Compound; Symmetry; Case; Theory; Remark; Result
Ba3SnTeS4; #63; K-on-Ba substitution, site 8f at 0 0.35 0.02, in the growth that favours it most; r2SCAN+rVV10 with HSE06 band edges; further charges may be stable; "ΔEf(q = 0) with the Fermi energy at the VBM 0.64 eV; ΔEf(q = -1) with the Fermi energy at the VBM 1.32 eV"
BiRuSe; #14; I-on-Se substitution, in the growth that favours it most; r2SCAN with HSE06 band edges; further charges may be stable; "ΔEf(q = +1) with the Fermi energy at the VBM 1.18 eV; ΔEf(q = 0) with the Fermi energy at the VBM 2.11 eV"
NaBa4Sb3O12; #229; Mn-on-Sb substitution, in the growth that favours it most; r2SCAN with HSE06 band edges; -; "ΔEf(q = +2) with the Fermi energy at the VBM 0.20 eV; ΔEf(q = -2) with the Fermi energy at the VBM 5.70 eV"
3C-SiC; #216; Mg-on-Si substitution, in the growth that favours it most; r2SCAN with HSE06 band edges; further charges may be stable; "ΔEf(q = -1) with the Fermi energy at the VBM 5.12 eV; ΔEf(q = -2) with the Fermi energy at the VBM 6.51 eV"
ordered Mg0.5Cd0.5Te; #160; Mg antisite on the Cd site, in the growth that favours it most; r2SCAN+rVV10 with HSE06 band edges; -; ΔEf(q = 0) with the Fermi energy at the VBM 0.01 eV
CdI2-type NiO2; -; interstitial O, in equilibrium with the phases into which the crystal would decompose; r2SCAN+rVV10 with HSE06 band edges; further charges may be stable; "ΔEf(q = 0) with the Fermi energy at the VBM 1.63 eV; ΔEf(q = -1) with the Fermi energy at the VBM 4.29 eV"
MgS; #216; Li in an interstitial position, in the growth that favours it most; r2SCAN with HSE06 band edges; -; "ΔEf(q = +1) with the Fermi energy at the VBM -2.81 eV; ΔEf(q = 0) with the Fermi energy at the VBM 1.62 eV"
LiCa7Ge3H3; #62; Mg-on-Li substitution, in the growth that favours it most; r2SCAN with HSE06 band edges; -; "ΔEf(q = +1) with the Fermi energy at the VBM -0.10 eV; ΔEf(q = 0) with the Fermi energy at the VBM 1.13 eV"
Mg2VN3; #36; H in an interstitial position, in the growth that favours it most; r2SCAN with HSE06 band edges; -; "ΔEf(q = +1) with the Fermi energy at the VBM -0.71 eV; ΔEf(q = 0) with the Fermi energy at the VBM 1.73 eV; ΔEf(q = -1) with the Fermi energy at the VBM 4.78 eV"
Zn3BeTe4; I-42m; Li on Be's site, in the growth that favours it most; r2SCAN+rVV10 with HSE06 band edges; -; "ΔEf(q = 0) with the Fermi energy at the VBM 1.03 eV; ΔEf(q = -1) with the Fermi energy at the VBM 1.10 eV"
clinopyroxene ZnSiO3; -; P-on-Si substitution, in the growth that favours it most; r2SCAN with HSE06 band edges; -; "ΔEf(q = +1) with the Fermi energy at the VBM -3.30 eV; ΔEf(q = 0) with the Fermi energy at the VBM 1.90 eV; ΔEf(q = -1) with the Fermi energy at the VBM 7.42 eV"
Cu2BeSiTe4; #121; H in an interstitial position, in the growth that favours it most; r2SCAN+rVV10 with HSE06 band edges; -; "ΔEf(q = +1) with the Fermi energy at the VBM 1.70 eV; ΔEf(q = -1) with the Fermi energy at the VBM 2.01 eV"